* Cd2Re2O7 [Fd-3m]: r²SCAN (remark: other calculations of this phase find no net moment) net moment 4.01 μB/formula unit
* Zn₂S₃ [C222₁]: r2SCAN+rVV10 total spin moment per formula unit 0.00 μB
* Fe₈Co₂Si [C2/m]: r²SCAN magnetic moment 23.49 μB/formula unit
* SrVF6 [R-3m]: r²SCAN (remark: another spin order may be lower) net moment 1.00 μB/formula unit